{"formula": "cubic LuS(100) contact to cubic FeS2(100)", "xc": "r2SCAN+rVV10 with HSE06 band edges", "remark": "this method failed a lab check: a barrier's change between two metals on one substrate", "barrier height ΦBn [eV]": 0.596, "barrier height ΦBp [eV]": 1.64}